Computed values

1. BiTiRuO₆ (No. 149), 99Ru Mössbauer spectrum: DFT-r2SCAN Ru isomer shift δ (vs. Ru metal) 0.02 mm/s, Ru quadrupole interaction eQV_zz 0.07 mm/s, principal component of the electric field gradient at the ruthenium site 0.92 ×10²¹ V/m², EFG asymmetry parameter η at the Ru site 0.11
2. ZrRuPdIn (No. 216), 99Ru Mössbauer spectrum: DFT-r2SCAN Ru isomer shift δ (vs. Ru metal) -0.36 mm/s, Ru quadrupole interaction eQV_zz 0.00 mm/s
3. filled skutterudite LaRu4As12 (Im-3), 99Ru Mössbauer spectrum: DFT-r2SCAN Ru isomer shift δ (vs. Ru metal) -0.38 mm/s, Ru quadrupole interaction eQV_zz 0.46 mm/s, principal component of the electric field gradient at the ruthenium site 6.00 ×10²¹ V/m², EFG asymmetry parameter η at the Ru site 0.00
4. NaNd₂RuO₆ (No. 14), 99Ru Mössbauer spectrum: DFT-r2SCAN Ru isomer shift δ (vs. Ru metal) 0.09 mm/s, Ru quadrupole interaction eQV_zz 0.16 mm/s, principal component of the electric field gradient at the ruthenium site 2.03 ×10²¹ V/m², EFG asymmetry parameter η at the Ru site 0.23
5. RuRh₂Al₃ (No. 123), 99Ru Mössbauer spectrum: DFT-r2SCAN Ru isomer shift δ (vs. Ru metal) -0.41 mm/s, Ru quadrupole interaction eQV_zz 0.33 mm/s, principal component of the electric field gradient at the ruthenium site 4.22 ×10²¹ V/m², EFG asymmetry parameter η at the Ru site 0.00